Calculated properties

At the PET-MAD-S 1.6 (machine-learned potential) level, Ca4Mg2Sb3As (Cm, #8) shows a lowest ω_opt(Γ) (< 0 if imaginary) of 63.81 cm⁻¹.